r2SCAN gives AuFePd2 (space group P4/mmm) a magnetic moment of 0.00 μ_B/atom. r2SCAN+U gives AsCu2FeO6 (space group P1) an effective mass of electrons of 15.00 m₀.